DFT results

1. As1 La2 Sb1 [R3̄m, no. 166]: DFT-PBEsol mean density of states in a window of roughly ±0.4 eV centred on EF 0.233 states/eV per atom